First-principles data

Q: What does r²SCAN+rVV10 give for GeSi13C14 (P3)?
A: The rigidity modulus is 198 GPa and the elastic modulus is 460 GPa.

Q: What does vdW-DF3-opt1 give for the (11-20) NiAs-type PdTe surface (10.4 Å slab)?
A: The surface energy σ is 0.8 J/m².

Task: estimate the r²SCAN+rVV10 shifted to the HSE06 gap result for RhSbBr6 (C2).
Answer: refractive index n for 589 nm light polarised at 46° to the c axis 2.65, index of refraction for b-polarized light (589 nm) 2.76 and n (λ = 589 nm, E at 26° to a) 2.80

Q: What does r²SCAN shifted to the HSE06 gap give for BeAl2S4 (I-42m)?
A: The zero-frequency electronic refractive index is 2.17, the ε_∞ is 4.73, the index of refraction n for 589 nm light is 2.24, the zero-frequency electronic birefringence Δn(0) is 0.020, the birefringence at 589 nm is 0.023 and the Abbe no. is 27.

Q: What does r²SCAN give for Hf3Pd3Cu2AuIn3 (Imm2)?
A: The formation energy per atom is -0.5 eV per atom.

Task: estimate the r²SCAN result for the (20-1) surface of Y2Si9B36C (Cm) (ending in half a plane of Y over Si3B3C and, on the other side, ending in half a plane of Y over Si).
Answer: average surface energy 2.32 J/m² and isotropic part of the mean tensile surface stress 0.2 N/m

Q: What does r²SCAN give for Ba5Re3O15Br (P63cm)?
A: The per-atom electron population of the occupied Br(4p) states is 5.8 and the Br 4p-band center vs. VBM (occupied states) is -0.99 eV.

Q: What does HSE06 give for Pb4Sn2S3Se3 (Cm) ((100) in-plane biaxial strain of -1%)?
A: The volume per atom is 27 Å3/atom.

Task: estimate the r²SCAN+rVV10 result for C3H9AlCl2OSi (P21/c).
Answer: B/G ratio 2.00, longitudinal elastic wave velocity (v_l) 2.95 km s⁻¹, v_t 1.62 km s⁻¹, average sound velocity 1.80 km s⁻¹, Debye temperature T_D 230 K and κ_ph,min 0.63 W/(m·K)

Task: estimate the r²SCAN result for the (102) BaLa2CoS5 surface (I4/mcm) (La termination above S).
Answer: magnetization integrated within the sphere around each topmost Co atom 2.26 μ_B

Task: estimate the r²SCAN+U+rVV10 result for Ag3CuCl8 (C2/m).
Answer: density 3.98 g/cc

Q: What does r²SCAN with HSE06 band edges give for IrSi on Si(001), with segregated Pd (remark: this method failed its lab check)?
A: The Schottky barrier Φ_n is 0.66 eV and the Schottky barrier Φ_p is 0.46 eV.

Q: What does r²SCAN give for KHgF3 (Pm-3m)?
A: The E_hull is 57 meV atom⁻¹, the atomisation energy per atom is 2.91 eV per atom, the density is 5.34 g/cc and the ΔH_f (incl. SOC) is -2.109 eV per atom.

Task: estimate the r²SCAN result for LaPd2F8 (C2/m).
Answer: conduction-band density-of-states effective mass 20 m_0, CB effective density of states at 300 K 2.2e+21 cm⁻³, splitting between the lowest CB and the next like-spin CB 0.45 eV, hole effective mass m_h* 17 m_0, density of states effective mass of holes 18 m_0 and N_V (300 K) 1.9e+21 cm⁻³

Q: What does HSE06 give for RbLi2F3 (Immm)?
A: The lowest zone-centre optic mode frequency (negative when imaginary) is 99.80 cm-1.

Task: estimate the HSE06 result for Nd2NCl3 (Pbcn) (remark: 4f levels left out).
Answer: computed band-gap energy 4.5 eV

Q: What does r²SCAN give for Zr3NiN (Cmcm)?
A: The formation energy per atom is -1.0 eV per atom.

Task: estimate the r²SCAN result for La2Ru3B5 (C2).
Answer: imaginary part of the interband dielectric function at 0.5 eV 31, imaginary part of the interband dielectric function at 0.75 eV 25, imaginary part of the interband dielectric function at 1 eV 25, imaginary part of the interband dielectric function at 1.25 eV 22, imaginary part of the interband dielectric function at 1.5 eV 22 and imaginary part of the interband dielectric function at 2 eV 17

Task: estimate the r²SCAN with HSE06 band edges result for chlorine incorporated on the oxygen sublattice in Sr2Hf3O8 (C2/m) (most favourable growth environment for this defect, position 4i, (x, y, z) = (0.4, 0, 0.54)) (remark: further charges may be stable).
Answer: E_form (E_F at midgap) -0.40 eV

Task: estimate the r²SCAN result for Y2MnO2Se2 (Cmc21).
Answer: m_e* 3.80 m_0

Q: What does r²SCAN give for Sc6CO5 (C2/m)?
A: The bulk elastic modulus is 184 GPa.

Q: What does r²SCAN with HSE06 band edges give for FeNb on amorphous HfO2 (remark: a learned potential made the glass; doubtful)?
A: The Schottky barrier Φ_p is 4.147 eV.

Q: What does r²SCAN+rVV10 give for Ba2AuZnN (P21/m)?
A: The unsigned quadrupole coupling constant (QCC) of N is 0.928 MHz and the frequency of the uppermost N NQR line is 0.766 MHz.

Q: What does HSE06 give for In5ICl4 (C2/m)?
A: The computed smallest direct gap is 1.31 eV, the computed band gap including spin-orbit coupling is 1.28 eV and the computed direct gap E_g,dir with spin-orbit coupling included is 1.28 eV.